Computed values

formula; space group; functional; result
V2Mn; I4/mmm; r2SCAN; "principal component of the electric field gradient at the vanadium site 0.77 ×10²¹ V/m²; vanadium electric field gradient (EFG) asymmetry parameter 0.00; size of the V NMR quadrupolar coupling CQ 0.968 MHz; max. NQR freq. (V) 0.207 MHz; principal component of the electric field gradient at the manganese site -1.11 ×10²¹ V/m²; manganese electric field gradient (EFG) asymmetry parameter 0.00"
FrAs4O6Cl; P6/mmm; r2SCAN+rVV10; "principal component of the electric field gradient at the oxygen site 10.2 ×10²¹ V/m²; oxygen electric field gradient (EFG) asymmetry parameter 0.90; size of the O NMR quadrupolar coupling CQ 6.30 MHz; max. NQR freq. (O) 1.69 MHz; principal component of the electric field gradient at the chlorine site 0.026 ×10²¹ V/m²; chlorine electric field gradient (EFG) asymmetry parameter 0.00"
TiPdAu4; P21/m; r2SCAN; "principal component of the electric field gradient at the titanium site 2.71 ×10²¹ V/m²; titanium electric field gradient (EFG) asymmetry parameter 0.21; size of the Ti NMR quadrupolar coupling CQ 16.2 MHz; max. NQR freq. (Ti) 3.45 MHz; principal component of the electric field gradient at the palladium site 9.21 ×10²¹ V/m²; palladium electric field gradient (EFG) asymmetry parameter 0.13"
pyrite-type PtP2; -; r2SCAN; "principal component of the electric field gradient at the phosphorus site 2.74 ×10²¹ V/m²; phosphorus electric field gradient (EFG) asymmetry parameter 0.00"
Ca2Pt4AlGe3; P-4m2; r2SCAN; "principal component of the electric field gradient at the calcium site 1.15 ×10²¹ V/m²; calcium electric field gradient (EFG) asymmetry parameter 0.56; size of the Ca NMR quadrupolar coupling CQ 1.14 MHz; max. NQR freq. (Ca) 0.235 MHz; principal component of the electric field gradient at the aluminum site -1.43 ×10²¹ V/m²; aluminum electric field gradient (EFG) asymmetry parameter 0.00"
Zr2Mn2Sn; Cmmm; r2SCAN; "principal component of the electric field gradient at the zirconium site -5.54 ×10²¹ V/m²; zirconium electric field gradient (EFG) asymmetry parameter 0.65; size of the Zr NMR quadrupolar coupling CQ 23.6 MHz; max. NQR freq. (Zr) 6.60 MHz; principal component of the electric field gradient at the manganese site -2.33 ×10²¹ V/m²; manganese electric field gradient (EFG) asymmetry parameter 0.75"
MgCu5In7; Imm2; r2SCAN; "principal component of the electric field gradient at the magnesium site -0.82 ×10²¹ V/m²; magnesium electric field gradient (EFG) asymmetry parameter 0.13; size of the Mg NMR quadrupolar coupling CQ 3.97 MHz; max. NQR freq. (Mg) 1.19 MHz"
LiSrPuBr6; P-31c; r2SCAN+U; "principal component of the electric field gradient at the lithium site -0.01 ×10²¹ V/m²; lithium electric field gradient (EFG) asymmetry parameter 0.20; size of the Li NMR quadrupolar coupling CQ 0.0099 MHz; max. NQR freq. (Li) 0.005 MHz; principal component of the electric field gradient at the strontium site -0.24 ×10²¹ V/m²; strontium electric field gradient (EFG) asymmetry parameter 0.14"